{"formula": "Ni35IrTe24", "sg": "Pm", "xc": "DFT (r2SCAN)", "bulk modulus [GPa]": 78}
{"formula": "Ba2ZrSnO6", "sg": "Fm-3m", "case": "single Sn ↔ Zr site swap, charge: 0", "xc": "DFT (r2SCAN)", "energy to exchange two nearby atoms [eV]": 0.36}
{"formula": "FePt4Ag", "sg": "P4/mmm", "xc": "DFT (r2SCAN)", "site moments (Fe) [μB]": 3.36}
{"formula": "HfPd7", "sg": "I4/mmm", "xc": "DFT (r2SCAN)", "width of hyperbolic range [eV]": 0.00, "mean interband ε2 from 800 to 2500 nm": 36}
{"formula": "Si2TeS2", "sg": "Cc", "xc": "r²SCAN+rVV10", "bulk modulus [GPa]": 11}
{"formula": "Cu2Au4ZnIn", "sg": "R-3m", "xc": "DFT (r2SCAN)", "computed band gap with spin-orbit coupling [eV]": 0.00}
{"formula": "Sr2La2NiW2O12", "sg": "R-3m", "case": "at 20 GPa", "xc": "DFT (r2SCAN)", "change in volume [%]": -10.69}
{"formula": "In3GaP4", "sg": "P-43m", "xc": "DFT (r2SCAN)", "band gap's slope at 300 K (by vibrations at a fixed lattice) [meV/K]": -0.27, "band gap's zero point shift (by vibrations at a fixed lattice) [meV]": -49, "band gap's shift at 300 K (by vibrations at a fixed lattice) [meV]": -106}
{"formula": "LuY7O12", "sg": "I2_12_12_1", "case": "at 600 K", "xc": "DFT (r2SCAN)", "cubic forces at classical thermal displacements percent of harmonic": 20, "four phonon percent of heat carrying phonons scattering": 4, "tunnelling percent of conductivity": 17}
{"formula": "YAuO2", "sg": "R-3m", "xc": "hybrid DFT (HSE06)", "remark": "doubtful: two programs disagree under PBEsol", "refractive index at 193 nm": 1.634}
{"formula": "AgInGeSe4", "sg": "I-4", "xc": "r²SCAN+rVV10 shifted to the HSE06 gap", "refractive index at 589 nm (across c)": 3.08, "refractive index at 589 nm (along c)": 2.96}
{"formula": "MgGaCrO4", "sg": "P4_122", "xc": "r²SCAN+U", "electrons per atom (filled shells, Ga 4s)": 0.5, "band centre from the valence band top (filled shells, Ga 4s) [eV]": -6.02, "electrons per atom (filled shells, Ga 4p)": 0.7, "band centre from the valence band top (filled shells, Ga 4p) [eV]": -4.29, "electrons per atom (filled shells, Cr 3d)": 4.1, "band centre from the valence band top (filled shells, Cr 3d) [eV]": -1.74}
{"formula": "MgV4O10", "sg": "P-1", "xc": "r²SCAN+U", "bulk over shear modulus": 2.07, "longitudinal sound speed [km/s]": 5.27, "transverse sound speed [km/s]": 2.86, "mean sound speed [km/s]": 3.19, "Debye temperature [K]": 395, "minimum lattice thermal conductivity [W/(m K)]": 1.1}
{"formula": "Sr2GaTaO6", "sg": "C2/m", "case": "on the lattice of Sr2InTaO6", "xc": "TPSSh", "computed band gap [eV]": 4.8}
{"formula": "Cu16Cd8Sn7MoTe24Se8", "sg": "Cm", "xc": "r²SCAN+rVV10", "formation energy [eV per atom]": -0.3}
{"formula": "Na2CaCrRe2B6P12", "sg": "Cm", "case": "(101) surface, no spin", "xc": "DFT (r2SCAN)", "remark": "may be polar", "surface energy [J/m²]": 1.6}
{"formula": "MgCdSn2As4", "sg": "I-4", "case": "Co substitutional on Sn (Co(Sn)), site 2d at 0 0.5 0.75", "xc": "r²SCAN+rVV10 with HSE06 band edges", "transition level above valence band (+1/0) [eV]": 0.11, "transition level below conduction band (+1/0) [eV]": 0.73, "transition level above valence band (0/-1) [eV]": 0.41, "transition level below conduction band (0/-1) [eV]": 0.43, "transition level above valence band (-1/-2) [eV]": 0.76, "transition level below conduction band (-1/-2) [eV]": 0.08}
{"formula": "BaMgSnSb2", "sg": "Cmc2_1", "case": "121Sb Mössbauer spectroscopy", "xc": "r²SCAN+rVV10", "mean isomer shift against InSb [mm/s]": 0.32}
{"formula": "ZnRhF6", "sg": "R-3", "case": "+2.4% biaxial strain in the (0001) plane, other dimensions held", "xc": "DFT-PBEsol", "density of states within about 0.2 eV of the Fermi level [states/eV per atom]": 0.858, "spin polarisation near the Fermi level [%]": -95.81, "largest spin moment on one atom [μB]": 0.576, "energy relative to the unstrained cell [meV/atom]": 2.613, "mean in-plane stress, positive in tension [GPa]": 1.282}
{"formula": "IrCl6F2", "sg": "P2_1/c", "xc": "r²SCAN+rVV10", "hole density of states mass [m_e]": 5.9, "effective density of valence states at 300 K [per cm³]": 3.6e+20, "distance to the next valence band of its spin [eV]": 0.00}
{"formula": "YZrPt6", "sg": "Fm-3m", "xc": "DFT (r2SCAN)", "formation energy [eV per atom]": -1.1}
{"formula": "Gd2S3-type Sc2O3", "sg": "Pnma", "case": "at 300 K", "xc": "DFT (r2SCAN)", "median free path (heat carriers) [nm]": 3.5, "median speed (heat carriers) [km/s]": 3.6, "median lifetime (heat carriers) [ps]": 0.93}
{"formula": "EuNi5As3(010)", "sg": "Cmcm", "case": "2 Ni termination above Eu", "xc": "DFT (r2SCAN)", "surface energy [J/m²]": 1.3}
{"formula": "ScTiSbO6", "sg": "P-31c", "xc": "DFT (r2SCAN)", "nearest neighbours (Ti–O) [Å]": 1.97, "nearest neighbours (Sb–O) [Å]": 1.98, "nearest neighbours (Sc–O) [Å]": 2.15}
{"formula": "Y5ScN4", "sg": "C2/m", "xc": "DFT (r2SCAN)", "formation energy [eV per atom]": -1.6}
{"formula": "InAlAs2(001)/TiN interface", "xc": "DFT (r2SCAN)", "interface energy [J/m²]": 1.27}
{"formula": "K3P6N11", "sg": "P4_132", "case": "K vacancy (V(K)), site 4a at 0.38 0.38 0.38, in equilibrium with the phases into which the crystal would decompose", "xc": "r²SCAN with HSE06 band edges", "remark": "further charges may be stable", "formation energy with Fermi level at valence band top (charge 0) [eV]": 2.92, "formation energy with Fermi level at valence band top (charge -1) [eV]": 3.75}
{"formula": "Cu3Sn", "sg": "Cmcm", "case": "(130) surface, ending in half a plane of Sn over 2 Cu, Cu, Cu and 2 Cu", "xc": "DFT (r2SCAN)", "surface energy [J/m²]": 1.1}
{"formula": "Sr2MgTi3O9", "sg": "P4/mmm", "xc": "r²SCAN+rVV10, averaged at 300 K", "mean hole mass [mₑ]": 1.92}
{"formula": "ZrOSe", "sg": "P2_13", "xc": "DFT (r2SCAN)", "highest polar longitudinal frequency [cm-1]": 571}
{"formula": "La2MgZn2", "sg": "Cmmm", "xc": "DFT (r2SCAN)", "log moment slope with log volume": 5.60, "hydrostatic bulk modulus [GPa]": 35.5}
{"formula": "PtAu(100)", "sg": "Cmmm", "case": "5.6 Å film", "xc": "DFT-PBEsol", "surface energy [J/m²]": 2.1}